{"formula": "Nb4B3C2", "sg": "No. 63", "xc": "DFT (r2SCAN)", "vibrational contribution to the free energy at 50 K [meV/atom]": 79, "vibrational contribution to the free energy at 100 K [meV/atom]": 78, "vibrational contribution to the free energy at 200 K [meV/atom]": 72, "vibrational contribution to the free energy at 298 K [meV/atom]": 60, "vibrational contribution to the free energy at 600 K [meV/atom]": -12, "vibrational contribution to the free energy at 1000 K [meV/atom]": -161}
{"formula": "Hf4In2CP", "sg": "No. 164", "xc": "DFT (r2SCAN)", "avg. Im ε_inter for λ from 800 to 2500 nm": 27}
{"formula": "CsRhUS3", "sg": "Cmcm", "xc": "r2SCAN+rVV10", "formation energy from the elements [eV/atom]": -1.41}
{"formula": "Sc2ZrN2", "sg": "Immm", "xc": "DFT (PBEsol)", "longitudinal sound speed in the polycrystalline material [km s⁻¹]": 7.848, "polycrystalline transverse sound velocity [km s⁻¹]": 4.665, "Debye temperature from elastic wave velocities [K]": 640.5}
{"formula": "ordered Ta0.5Nb0.5Au", "sg": "No. 51", "xc": "DFT (r2SCAN)", "N(E_F) including spin-orbit coupling [per eV per atom]": 0.65}
{"formula": "Cd2Ge2AsP3", "sg": "C2", "case": "(11-1) surface, ending in As over CdGe, from the bulk band edges", "xc": "DFT (r2SCAN)", "surface electron affinity (EA) [eV]": 4.33}
{"formula": "ZrAg5", "sg": "P4/mmm", "xc": "MACE-MPA-0 (machine-learned potential)", "volume [Å³ per atom]": 18.8}
{"formula": "ordered ZnTe0.5Se0.5", "sg": "No. 115", "case": "Se(Zn) defect", "xc": "r2SCAN+rVV10 with HSE06 band edges", "remark": "further charges may be stable", "ZPL for capture of a valence-band hole (initial charge state -2) [eV]": 1.30, "lattice relaxation energy for hole capture by the -2 charge state [eV]": 0.33, "mean phonon energy ħω for hole capture at q = -2 [meV]": 12, "HR factor S, lower limit (h⁺ capture, charge state -2)": 26.5, "classical barrier for nonradiative hole capture in charge state -2 [eV]": 0.73, "vertical emission energy for radiative hole capture by the -2 state [eV]": 0.97}
{"formula": "4H-carborundum", "case": "nearest-neighbor S(C)–Ga(Si) pair", "xc": "hybrid DFT (HSE06)", "μ_spin(q = +1) [μ_B]": 0, "μ_spin(q = 0) [μ_B]": 1}
{"formula": "tarapacaite (dipotassium chromate)", "xc": "DFT (r2SCAN)", "energy separation between the two highest valence bands [eV]": 0.00}
{"formula": "AuBe5-type HfNi5", "case": "(111) facet, top layer Ni, then Ni and Hf", "xc": "DFT (r2SCAN)", "work function φ [eV]": 4.71}
{"formula": "Y3RuZn2", "sg": "P4/mmm", "case": "99Ru Mössbauer spectrum", "xc": "DFT (r2SCAN)", "isomer shift (IS) at the Ru site relative to Ru metal [mm/s]": -0.12, "Ru quadrupole coupling constant [mm/s]": 0.23, "main component V_zz of the EFG tensor at Ru [×10²¹ V/m²]": 3.00, "EFG asymmetry parameter η at the Ru site": 0.00}